DFT results

According to MACE-MPA-0 (machine-learned potential), KNaZnO2 [C2/m] has a volume of the unit cell (20 atoms) of 315.7 Å³.
According to DFT (PBE), Sb2O3 [P63] has a volume of the unit cell (20 atoms) of 563.2 Å³.
At the HSE06 hybrid DFT level, Ca2IrAuIn4 [Pm] shows a volume of the unit cell (Z = 1) of 185.6 Å³.
According to rev-vdW-DF2, K2Ce(PO4)2 [I41/amd] has a volume of the unit cell (52 atoms) of 840.3 Å³.
At the r2SCAN+D3(BJ) level, TaSSe [R3m] shows a volume of the unit cell (hexagonal axes, Z = 3) of 186.1 Å³.
At the PET-MAD-S 1.6 (machine-learned potential) level, TiTaSi4 [P2/c] shows a volume of the unit cell of 168.9 Å³, a number of atoms in the cell of 12 and a volume per atom of 14.07 Å³.
At the HSE06 hybrid DFT level, BaSrHf2O6 [Imm2] shows a volume of the unit cell of 282.7 Å³ and a number of formula units Z of 2.
At the r2SCAN meta-GGA level, Y2Cu2In [P4/mbm] shows a volume of the unit cell (10 atoms) of 211.0 Å³.